Simulation summary

| crystal | space group | functional | Fermi-level density of states [per eV per atom] |
|---|---|---|---|
| trigonal Nb3 Pt2 Ti4 | P-3m1, #164 | r2SCAN meta-GGA | 0.54 |
| tetragonal Al1 Mn2 Ni1 | I-4m2, #119 | r2SCAN meta-GGA | 0.35 |
| monoclinic P2 Y1 | P2_1/c, #14 | r2SCAN meta-GGA | 0.027 |
| Mg5ZnGa6 | Immm | r2SCAN meta-GGA | 0.32 |
| tetragonal Bi1 Nb1 Ti2 | P4/mmm, #123 | r2SCAN meta-GGA | 0.70 |
| cubic Mn4 V1 W1 | F-43m, #216 | r2SCAN meta-GGA | 0.97 |
| tetragonal Ag3 Au1 Y4 | P4/mmm, #123 | r2SCAN meta-GGA | 0.54 |
| hexagonal Au2 Ca1 Pd3 | P6/mmm, #191 | r2SCAN meta-GGA | 0.45 |
| tetragonal Ge1 La2 Pd4 Pt2 | I4/mmm, #139 | r2SCAN meta-GGA | 0.34 |
| monoclinic Co2 Fe8 Rh1 | C2/m, #12 | r2SCAN meta-GGA | 0.34 |
| cubic Ca1 La1 Rh2 | Fm-3m, #225 | r2SCAN meta-GGA | 0.46 |
| monoclinic La4 Pt1 Ru1 | C2/c, #15 | r2SCAN meta-GGA | 0.75 |
| tetragonal Au2 Ca1 Sr2 | P4/mbm, #127 | r2SCAN meta-GGA | 0.70 |
| orthorhombic Ga5 Sr1 Zn2 | Immm, #71 | r2SCAN meta-GGA | 0.22 |
| ZrTe2 | C2/m | r2SCAN+rVV10 | 0.081 |
| orthorhombic Ag2 Ga1 Mg6 | Immm, #71 | r2SCAN meta-GGA | 0.31 |
| orthorhombic Al4 Co1 Y1 | Pmma, #51 | r2SCAN meta-GGA | 0.29 |
| hexagonal B4 Ta1 V1 | P6/mmm, #191 | r2SCAN meta-GGA | 0.36 |
| Pd7SbAs2 | I4/mmm | r2SCAN meta-GGA | 0.51 |
| hexagonal Ge1 Ni2 Sc1 | P6_3/mmc, #194 | r2SCAN meta-GGA | 0.51 |
| tetragonal Ga3 Ni12 Zn1 | P4/mmm, #123 | r2SCAN meta-GGA | 0.54 |
| rhombohedral Fe8 Sn1 Ti3 | R3m, #160 | r2SCAN meta-GGA | 0.54 |
| Ca2TiPd3Sb4 | P-4m2 | r2SCAN meta-GGA | 0.28 |
| monoclinic Al2 Au8 Mg1 | C2/m, #12 | r2SCAN meta-GGA | 0.21 |
| tetragonal Ga1 Nb1 V2 | P4/mmm, #123 | r2SCAN meta-GGA | 0.27 |
| ThGeN | P21/m | r2SCAN meta-GGA | 0.35 |
| orthorhombic Na1 Ni1 Pu2 S4 | Cmcm, #63 | r2SCAN meta-GGA | 0.40 |
| tetragonal Mo1 Pd1 Pt14 | P4/mmm, #123 | r2SCAN meta-GGA | 1.34 |
| G-phase Zr6Co7Al16 | - | r2SCAN meta-GGA | 0.46 |
| Ca2MnRh2 | C2/c | r2SCAN meta-GGA | 0.42 |
| hexagonal Ge3 Ir6 Si1 Y1 | P-6m2, #187 | r2SCAN meta-GGA | 0.32 |
| tetragonal Ba2 Bi1 N1 Ni1 | P4/mmm, #123 | r2SCAN+rVV10 | 0.33 |